| formula | symmetry | method | remark | result |
|---|---|---|---|---|
| Sc2O3 | P-3m1 | PBE | - | volume of the unit cell 56.26 Å³; number of atoms in the cell 5 |
| MgCdO2 | R3m | r2SCAN | - | cell volume (hexagonal axes) 168.2 Å³; number of formula units Z 3; volume per atom 14.02 Å³ |
| Y3ScIn2N6 | Pmmm | r2SCAN | - | unit-cell volume 162.0 Å³; number of atoms in the cell 12 |
| Ti6RuCu5 | Cmm2 | r2SCAN+rVV10 | - | cell volume 338.7 Å³; number of atoms in the cell 24 |
| Mn4N | Pm-3m | r2SCAN+rVV10 | doubtful | conventional cell volume 62.40 Å³; number of formula units Z 1 |
| MnP-type ZrTe | Pnma | MACE-MPA-0 (machine-learned potential) | - | unit cell volume (Z = 4) 196.1 Å³ |
| LuTiNO2 | I212121 | r2SCAN+rVV10 | - | unit cell volume 222.9 Å³; number of formula units Z 4 |
| MgAl2SiAs4 | Pmn21 | r2SCAN | - | cell volume V 370.7 Å³; number of atoms in the cell 16 |
| Gd4Cu5P7 | I-42m | PBE+U | - | unit-cell volume (Z = 2) 555.2 Å³; volume per atom 17.35 Å³ |
| Y2S3 | Fddd | HSE06 | - | unit cell volume (80 atoms) 2081 Å³ |
| CaPt2Cu3 | P6/mmm | r2SCAN | - | unit cell volume (Z = 1) 96.24 Å³ |
| Cs3KRb2Au3Cl3 | Cm | r2SCAN | - | cell volume (24 atoms) 988.6 Å³; volume per atom 41.19 Å³ |